First-principles data

r2SCAN predicts that diplatinum silicide (Pt₂Si) in P6̄2m has a unit cell volume of 131.0 Å³ and a number of formula units Z of 3.